DFT results

Calculations on Al1 C1 O1 Sc1 (R-3m) with r2SCAN yield a static dielectric constant of 22. With PBEsol, we obtain for LiAg2Al3O6 (C2/m) a static dielectric constant of 11. With PBEsol, we obtain for Bi2 Ge1 O5 (Cmc21) (+1% biaxial strain in the (001) plane) a static dielectric constant of 34. Calculations on Be1 O2 (Pa-3) (+2% biaxial strain in the (001) plane) with AM05 yield a static dielectric constant of 16. With r2SCAN, we obtain for Al1 B1 Ga4 N6 (R3) (-2% uniaxial strain along [0001]) a static dielectric constant of 10. With r2SCAN, we obtain for Ba2Cu2HfS5 (C2/m) a static dielectric constant of 26. Calculations on Bi1 K3 O9 Ta2 (P-3m1) with r2SCAN (remark: doubtful: two programs disagree under PBEsol) yield a static dielectric constant of 45. With r2SCAN+U, with HSE06's ε∞, we obtain for O7 W1 Y3 (Cmcm) a static dielectric constant of 50. With r2SCAN and r2SCAN+rVV10, we obtain for CaSn(H2PO2)6 (R-3) a static dielectric constant of 5. With r2SCAN, we obtain for Ag1 La1 O7 Ta2 (I-4m2) a static dielectric constant of 36. Calculations on Li1 S2 Y1 (I41/amd) (+0.8% biaxial strain in the (001) plane) with PBEsol yield a static dielectric constant of 21. Calculations on B2 Ca2 Mg1 O6 (C2/m) with r2SCAN yield a static dielectric constant of 13.